With r²SCAN, we obtain for ZnCa2P [#38] an ε2 at 3 eV excluding the intraband (Drude) term of 7.7 and an ε2 at 5 eV excluding the intraband (Drude) term of 6.2. Calculations on PdSr2O4 [#139] with r²SCAN yield an ε2 at 0.5 eV excluding the intraband (Drude) term of 1.3, an ε2 at 0.75 eV excluding the intraband (Drude) term of 2.8, an ε2 at 1 eV excluding the intraband (Drude) term of 9.1, an ε2 at 1.25 eV excluding the intraband (Drude) term of 3.3, an ε2 at 1.5 eV excluding the intraband (Drude) term of 6.3 and an ε2 at 2 eV excluding the intraband (Drude) term of 3.0. Calculations on SnRuLa [#62] with r²SCAN yield an ε2 at 3 eV excluding the intraband (Drude) term of 14 and an ε2 at 5 eV excluding the intraband (Drude) term of 9.6. Calculations on C14 Co3W2Si with r²SCAN yield an ε2 at 0.5 eV excluding the intraband (Drude) term of 89, an ε2 at 0.75 eV excluding the intraband (Drude) term of 54, an ε2 at 1 eV excluding the intraband (Drude) term of 49, an ε2 at 1.25 eV excluding the intraband (Drude) term of 45, an ε2 at 1.5 eV excluding the intraband (Drude) term of 33 and an ε2 at 2 eV excluding the intraband (Drude) term of 26. With r2SCAN+rVV10, we obtain for ScLa2Te2S2 [#139] an ε2 at 3 eV excluding the intraband (Drude) term of 9.3 and an ε2 at 5 eV excluding the intraband (Drude) term of 10. Calculations on GaZn3Cu4Sr2 [#115] with r²SCAN yield an ε2 at 0.5 eV excluding the intraband (Drude) term of 101, an ε2 at 0.75 eV excluding the intraband (Drude) term of 58, an ε2 at 1 eV excluding the intraband (Drude) term of 41, an ε2 at 1.25 eV excluding the intraband (Drude) term of 35, an ε2 at 1.5 eV excluding the intraband (Drude) term of 26 and an ε2 at 2 eV excluding the intraband (Drude) term of 13. Calculations on L21 ZnCo2Ge with r²SCAN yield an ε2 at 0.5 eV excluding the intraband (Drude) term of 16, an ε2 at 0.75 eV excluding the intraband (Drude) term of 20, an ε2 at 1 eV excluding the intraband (Drude) term of 24, an ε2 at 1.25 eV excluding the intraband (Drude) term of 22, an ε2 at 1.5 eV excluding the intraband (Drude) term of 19 and an ε2 at 2 eV excluding the intraband (Drude) term of 18. Calculations on Zn8Ir4La [#139] with r²SCAN yield an ε2 at 0.5 eV excluding the intraband (Drude) term of 96, an ε2 at 0.75 eV excluding the intraband (Drude) term of 70, an ε2 at 1 eV excluding the intraband (Drude) term of 37, an ε2 at 1.25 eV excluding the intraband (Drude) term of 21, an ε2 at 1.5 eV excluding the intraband (Drude) term of 15 and an ε2 at 2 eV excluding the intraband (Drude) term of 8.6.